Computed values

Q: What does DFT-r2SCAN give for the (111) AcIr₂Zn₄ surface (No. 136)?
A: The electron work function is 3.5 eV.

Q: What does DFT-r2SCAN give for the (001) surface of Sr2Au3Si (Pmm2) (ending in half a plane of Sr over Au)?
A: The electron work function is 2.2 eV.

Q: What does DFT-r2SCAN give for the (10-11) Sc₃As₂Te surface (No. 194) (top layer Sc, then As, Te (out of AsTe), 2 Sc (out of 3 Sc), Sc, As (out of AsTe) and As)?
A: The electron work function is 2.8 eV.

Q: What does DFT-r2SCAN give for the (10-10) Sc₅Ge₃S surface (No. 193) (top layer ScGeS, then Sc)?
A: The electron work function is 4.2 eV.

Q: What does DFT (LDA) give for the (110) Mn₂CoSn surface (No. 216) (thickness t = 6.3 Å)?
A: The electron work function is 4.5 eV.

Q: What does DFT-r2SCAN give for the (101) ScZn₁₂ surface (No. 139) (top layer Zn, then ScZn₄)?
A: The electron work function is 4.2 eV.

Task: estimate the r2SCAN+rVV10 result for the (110) Mg₃Ir₂Ag surface (No. 123) (thickness t = 4.5 Å).
Answer: electron work function 3.5 eV

Task: estimate the DFT-r2SCAN result for the (100) surface of Y2Mn2Si2C (C2/m) (ending in Si over Mn).
Answer: electron work function 4.2 eV

Task: estimate the DFT-r2SCAN result for the (211) Ti₆PdIn surface (No. 200).
Answer: electron work function 3.7 eV

Q: What does DFT-r2SCAN give for the (211) Pd₃Pb surface (No. 221)?
A: The electron work function is 4.4 eV.

Task: estimate the DFT-r2SCAN result for the (111) B2 TiRu surface (No. 221) (top layer Ru, then Ti).
Answer: electron work function 4.2 eV

Task: estimate the DFT-r2SCAN result for the (0001) Yb₂Pb surface (No. 194) (top layer Yb, then YbPb).
Answer: electron work function 2.3 eV

Q: What does DFT-r2SCAN give for the (010) surface of ε-Cu3Sn (Pmmn) (ending in half a plane of Cu over CuSn)?
A: The electron work function is 4.5 eV.

Q: What does DFT-r2SCAN give for the (211) surface of Er5Mg24 (I-43m) (ending in Mg over 2 Mg and 2 Mg)?
A: The electron work function is 3.6 eV.

Task: estimate the DFT-r2SCAN result for the (01-12) Co₄GaGe₃ surface (No. 146) (top layer Ga, then CoGe).
Answer: electron work function 4.8 eV

Task: estimate the DFT-r2SCAN result for the (210) Sc₂Rh₅AlB₂ surface (No. 127) (top layer Sc, then 2 Rh (out of Rh₃Al) and Sc).
Answer: electron work function 4.2 eV

Q: What does HISS give for the (101) Co₂Cu₂Al surface (No. 139) (thickness t = 8.2 Å) (remark: doubtful)?
A: The electron work function is 4.0 eV.

Task: estimate the DFT-r2SCAN result for the (110) Sr₂CaAg₂ surface (No. 127) (top layer Sr, then Ag).
Answer: electron work function 2.8 eV

Task: estimate the DFT-HSE06 result for the (001) PtAu₄Ag₄ surface (No. 139) (thickness t = 8.2 Å).
Answer: electron work function 4.6 eV

Q: What does DFT-r2SCAN give for the (100) Pt₅SnSi surface (No. 123) (top layer half a layer of Pt₂Sn, then Pt₃Si)?
A: The electron work function is 4.7 eV.

Q: What does DFT-r2SCAN give for the (010) surface of Sr2Pd2Ge (Fdd2) (ending in half a plane of Ge over Sr)?
A: The electron work function is 2.7 eV.

Q: What does DFT-r2SCAN give for the (201) surface of Sc3As2 (Pnma)?
A: The electron work function is 3.2 eV.

Task: estimate the DFT-HSE06 result for the (001) TaIrSi surface (No. 62) (thickness t = 3.6 Å).
Answer: electron work function 4.2 eV

Task: estimate the DFT-r2SCAN result for the (01-18) Zr₃NbC₄ surface (No. 166).
Answer: electron work function 3.7 eV